r²SCAN+rVV10 gives Rb4LuSbCl12 (space group P4/mmm) a mean Bader charge (Rb) of 0.88 e, a mean Bader charge (Lu) of 2.11 e, a mean Bader charge (Sb) of 2.33 e and a mean Bader charge (Cl) of -0.66 e.
r²SCAN gives V12WAl3 (space group Pmmm) a mean Bader charge (V) of 0.24 e, a mean Bader charge (W) of -1.72 e and a mean Bader charge (Al) of -0.39 e.
r²SCAN+rVV10 predicts that C4H16B10 (space group C2/c) has a mean Bader charge (C) of -1.05 e, a mean Bader charge (H) of -0.27 e and a mean Bader charge (B) of 0.85 e.
r²SCAN predicts that ordered Sc3Hf1.5Zr0.5 (space group P2_1/m) has a mean Bader charge (Sc) of 0.99 e, a mean Bader charge (Hf) of -1.53 e and a mean Bader charge (Zr) of -1.33 e.
r²SCAN+rVV10 predicts that AgAtCl5 (space group P-1) has a mean Bader charge (Ag) of 0.84 e, a mean Bader charge (At) of 1.36 e and a mean Bader charge (Cl) of -0.44 e.
r²SCAN gives Ba5B4O10F2 (space group C2/c) a mean Bader charge (Ba) of 1.65 e, a mean Bader charge (B) of 2.39 e, a mean Bader charge (O) of -1.61 e and a mean Bader charge (F) of -0.85 e.
r²SCAN predicts that RbMoO2(AsO4) (space group Fddd) has a mean Bader charge (Rb) of 0.91 e, a mean Bader charge (Mo) of 2.82 e, a mean Bader charge (As) of 2.85 e and a mean Bader charge (O) of -1.10 e.
r²SCAN predicts that ordered Y2AgIn0.5Al0.5 (space group R-3m) has a mean Bader charge (Y) of 1.54 e, a mean Bader charge (Ag) of -1.37 e, a mean Bader charge (In) of -1.75 e and a mean Bader charge (Al) of -1.67 e.
r²SCAN+rVV10 gives CsKCd2Cl6 (space group Cmcm) a mean Bader charge (Cs) of 0.85 e, a mean Bader charge (K) of 0.87 e, a mean Bader charge (Cd) of 1.21 e and a mean Bader charge (Cl) of -0.69 e.
r²SCAN predicts that RhNiSc2 (space group P4/mmm) has a mean Bader charge (Sc) of 1.53 e, a mean Bader charge (Ni) of -1.30 e and a mean Bader charge (Rh) of -1.76 e.
r²SCAN gives Rb3BaBi(P2O7)2 (space group P21) a mean Bader charge (Rb) of 0.90 e, a mean Bader charge (Ba) of 1.69 e, a mean Bader charge (Bi) of 2.11 e, a mean Bader charge (P) of 3.84 e and a mean Bader charge (O) of -1.56 e.
r²SCAN predicts that GaPt4Ca2Si3 (space group P-4m2) has a mean Bader charge (Ca) of 1.44 e, a mean Bader charge (Pt) of -1.53 e, a mean Bader charge (Ga) of 0.59 e and a mean Bader charge (Si) of 0.88 e.
r²SCAN gives GaHf2As3 (space group P-4m2) a mean Bader charge (Hf) of 1.69 e, a mean Bader charge (Ga) of -0.08 e and a mean Bader charge (As) of -1.10 e.
r²SCAN predicts that SrIrZn2 (space group R3m) has a mean Bader charge (Sr) of 1.37 e, a mean Bader charge (Ir) of -1.50 e and a mean Bader charge (Zn) of 0.06 e.
r²SCAN gives YbGaAl (space group P63/mmc) a mean Bader charge (Yb) of 1.27 e, a mean Bader charge (Ga) of -1.88 e and a mean Bader charge (Al) of 0.60 e.
r²SCAN gives K3SiNO3F6 (space group P6_3/mmc) a mean Bader charge (K) of 0.91 e, a mean Bader charge (Si) of 3.41 e, a mean Bader charge (N) of 0.91 e, a mean Bader charge (O) of -0.60 e and a mean Bader charge (F) of -0.87 e.
r²SCAN gives Ir3Ca3Ge8 (space group C2/m) a mean Bader charge (Ca) of 1.38 e, a mean Bader charge (Ir) of -1.16 e and a mean Bader charge (Ge) of -0.08 e.
r²SCAN+rVV10 gives CaLaAsTe (space group R3m) a mean Bader charge (Ca) of 1.46 e, a mean Bader charge (La) of 1.69 e, a mean Bader charge (As) of -1.80 e and a mean Bader charge (Te) of -1.36 e.
r²SCAN+rVV10 predicts that C17H17ClN2O (space group P-1) has a mean Bader charge (C) of 0.17 e, a mean Bader charge (H) of 0.07 e, a mean Bader charge (O) of -1.26 e, a mean Bader charge (N) of -1.26 e and a mean Bader charge (Cl) of -0.25 e.
r²SCAN predicts that Y4Rh9Ga5 (space group R-3m) has a mean Bader charge (Y) of 1.72 e, a mean Bader charge (Rh) of -0.92 e and a mean Bader charge (Ga) of 0.29 e.
r²SCAN+rVV10 gives Rb2Cs2Sb2O5 (space group Cm) a mean Bader charge (Cs) of 0.82 e, a mean Bader charge (Rb) of 0.85 e, a mean Bader charge (Sb) of 1.68 e and a mean Bader charge (O) of -1.34 e.
r²SCAN predicts that Cu(IO3)2 (space group P21) has a mean Bader charge (Cu) of 1.31 e, a mean Bader charge (I) of 2.71 e and a mean Bader charge (O) of -1.12 e.
r²SCAN predicts that Zn2ScSi2 (space group C2/m) has a mean Bader charge (Sc) of 1.55 e, a mean Bader charge (Zn) of 0.05 e and a mean Bader charge (Si) of -0.83 e.
r²SCAN predicts that Sc2Ni9In (space group R-3m) has a mean Bader charge (Sc) of 1.55 e, a mean Bader charge (Ni) of -0.41 e and a mean Bader charge (In) of 0.61 e.